First-principles data

compound; space group; theory; result
Fe2Pd4Cu3; C2/m, #12; r²SCAN; "magnetization 0.73 T; spin polarization ratio at the Fermi level -43 %"
AcAm3N4; Cmmm; r²SCAN; "magnetization 1.56 T; spin polarization ratio at the Fermi level 100 %"
Ag3ClF5; C2/m; r²SCAN; "magnetization 0.00 T; spin polarization ratio at the Fermi level -75 %"
MnRh5Ga4; P4/mmm, #123; r²SCAN; "magnetization 0.40 T; spin polarization ratio at the Fermi level 7 %"
RaSrCrAmO6; C2/c, #15; r²SCAN+U; magnetization 0.083 T
Sc2ZrFe9; R-3m, #166; r²SCAN; "magnetization 1.25 T; spin polarization ratio at the Fermi level -35 %"
NaAgPuBr6; P-31c, #163; r²SCAN+rVV10; magnetization 0.17 T
Np2PON; P3m1, #156; r²SCAN; magnetization 0.83 T
GdPtSbO6; P312; r²SCAN; magnetization 0.69 T
Sc3ZrSn2; Cmmm, #65; r²SCAN; "magnetization 0.19 T; spin polarization ratio at the Fermi level 24 %"
Rb2Pu3RuO12; P2, #3; r²SCAN; magnetization 0.37 T
Ni12Pt3Al; P4/mmm, #123; r²SCAN; "magnetization 0.57 T; spin polarization ratio at the Fermi level -68 %"
Ca2MnIr2; Immm, #71; r²SCAN; "magnetization 0.045 T; spin polarization ratio at the Fermi level -12 %"
PaOICl; R3m, #160; r²SCAN+rVV10; "magnetization 0.12 T; spin polarization ratio at the Fermi level 100 %"
EuAg; Pnma; r²SCAN; "magnetization 1.49 T; spin polarization ratio at the Fermi level 34 %"
Cu2PaF8; I-42m; r²SCAN; "magnetization 0.083 T; spin polarization ratio at the Fermi level -100 %"
Cu2V3(P5TeO20)(PO4); P1, #1; r²SCAN+U; magnetization 0.081 T
Na2CaLaF8; Pmmm, #47; r²SCAN; "magnetization 0.069 T; spin polarization ratio at the Fermi level -99 %"
CuMnBr5; C2/c, #15; r²SCAN+U+rVV10; "magnetization 0.19 T; spin polarization ratio at the Fermi level 100 %"
Ti3TaCo2; P4/mmm, #123; r²SCAN; "magnetization 0.21 T; spin polarization ratio at the Fermi level 10 %"
V2NiRh3; Cmmm, #65; r²SCAN; "magnetization 0.19 T; spin polarization ratio at the Fermi level 49 %"
LiAmCl4; I41/a; r²SCAN; magnetization 0.49 T
Gd(SeO3)F; P-1, #2; r²SCAN; magnetization 0.80 T
In3CrF6; R-3, #148; r²SCAN+U; magnetization 0.21 T
Ba6P2NSe; P21/c, #14; r²SCAN+rVV10; "magnetization 0.033 T; spin polarization ratio at the Fermi level 86 %"
Ag2Cr2USe6; C2/m, #12; r²SCAN; "magnetization 0.37 T; spin polarization ratio at the Fermi level 100 %"
BaSr3Ag; Cm, #8; r²SCAN; "magnetization 0.018 T; spin polarization ratio at the Fermi level -3 %"
CoMn2O6; Cmce, #64; r²SCAN+U+rVV10; magnetization 0.87 T
Y3NiSi3; Imm2, #44; r²SCAN; "magnetization 0.065 T; spin polarization ratio at the Fermi level 20 %"
La3Y2Sn3; P63/mcm, #193; r²SCAN; "magnetization 0.12 T; spin polarization ratio at the Fermi level 20 %"
LiEuTiO4; Pbcm; r²SCAN; magnetization 0.86 T
CeAu2Cl6; C2/c, #15; r²SCAN+rVV10; "magnetization 0.006 T; spin polarization ratio at the Fermi level 55 %"